Simulation summary

C14H20O6 (space group P-1, triclinic) / r2SCAN+rVV10 shifted to the HSE06 gap / refractive index in the long-wavelength limit 1.62 / high-frequency dielectric constant 2.64 / n at 589 nm 1.65 / optical anisotropy Δn in the long-wavelength limit 0.281 / birefringence (λ = 589 nm) 0.323 / V-number 31